Computed values

Crystal, Functional, Result
ScAlCO(01-12) (R-3m)/Bi4Si3O12(100) (I-43d), r²SCAN+rVV10 with HSE06 band edges, Ev(film) - Ev(substrate) 2.56 eV
SnWO4(010) (Pnna)/LiNbO2(0001) (P63/mmc), r²SCAN+rVV10 with HSE06 band edges, Ev(film) - Ev(substrate) -1.57 eV; Ec(film) - Ec(substrate) -2.15 eV